First-principles data

| Crystal | Space group | Theory | Remark | Result |
|---|---|---|---|---|
| Sc2VAlN | P4/mmm | DFT-PBEsol | - | conventional cell volume (Z = 1) 75.21 Å³; volume per atom 15.04 Å³ |
| La2TiMoN4 | P-6m2 | LAK | - | conventional cell volume (Z = 1) 107.2 Å³ |
| inverse Heusler Mn2CoSi | F-43m | DFT-PBE | doubtful | unit cell volume (Z = 4) 177.3 Å³; volume per atom 11.08 Å³ |
| Cd4Hg2STe5 | P3m1 | Stillinger-Weber (force field) | - | cell volume 386.7 Å³; number of formula units Z 1 |
| KMgSbTe3 | P2_1/m | r²SCAN+rVV10 | - | cell volume V (12 atoms) 427.2 Å³ |
| B2NP | P3m1 | DFT (LDA) | - | unit cell volume 34.04 Å³; number of atoms in the cell 4 |
| K2AcSbSe4 | P2/m | DFT-PBEsol | - | cell volume V 249.1 Å³; number of atoms in the cell 8 |
| Cu2TeI6 | R-3 | DFT (LDA) | - | cell volume (hexagonal axes, Z = 3) 872.8 Å³ |